First-principles data

crystal, symmetry, system, theory, remark, result, measured
CaCe3P4, Cmmm, -, r2SCAN meta-GGA, -, mean Bader charge (Ca) 1.46 e; mean Bader charge (Ce) 1.72 e; mean Bader charge (P) -1.66 e, -
Ba2LaAg6, P6/mmm, -, r2SCAN meta-GGA, "metallic, and in good metals electrons carry most of the heat", bulk over shear modulus 3.01; longitudinal sound speed 2.94 km/s; transverse sound speed 1.41 km/s; mean sound speed 1.59 km/s; Debye temperature 156 K; minimum lattice thermal conductivity 0.35 W/(m K), -
ScZrTiAl, P4/nmm, -, r2SCAN meta-GGA, -, "electrons per atom (filled shells, Al 3p) 2.5; band centre from the Fermi level (filled shells, Al 3p) -2.24 eV", -
Co8Zn(110) slab, I4/mmm, "outermost layer Co2Zn, subsurface 3 Co", r2SCAN meta-GGA, -, work function 4.34 eV, -
La2MgIn9, P4/mmm, -, r2SCAN meta-GGA, -, volume 26.1 Å³ per atom, -
VOF3, P21/c, -, r2SCAN+rVV10, -, shear modulus 14.7 GPa; Young's modulus 35.8 GPa; Poisson ratio 0.21; density 3.25 g/cm³; hydrostatic bulk modulus 19.6 GPa; universal anisotropy index 1.1, VOF3 (phase not stated): density = 2.46 g/cm³ (292 K)
germanium(IV) chloride (GeCl4), P21/c, -, r2SCAN+rVV10, -, distance to the next valence band 0.00 eV, -
Tl4Y3BiSe8, R-3m, -, r2SCAN+rVV10, -, energy above hull 3 meV/atom; cohesive energy 4.24 eV/atom; density 6.93 g/cm³; formation energy with spin-orbit coupling -1.273 eV/atom, -